Calculated properties

Formula & Symmetry & Method & Result \\
\hline
Mg₆Ga₅N & R-3c & r²SCAN & N quadrupolar coupling magnitude 0.138 MHz; highest N NQR frequency 0.103 MHz \\
KNbOI₄ & C2 & r2SCAN+rVV10 & Nb quadrupolar coupling magnitude 103 MHz; highest Nb NQR frequency 17.2 MHz; principal component of the electric field gradient at the oxygen site -2.01 ×10²¹ V/m²; oxygen electric field gradient (EFG) asymmetry parameter 0.21; O quadrupolar coupling magnitude 1.25 MHz; highest O NQR frequency 0.371 MHz \\